Computed values

r²SCAN predicts that CaMnBeP2 (P21/c) has a bulk modulus of 73 GPa.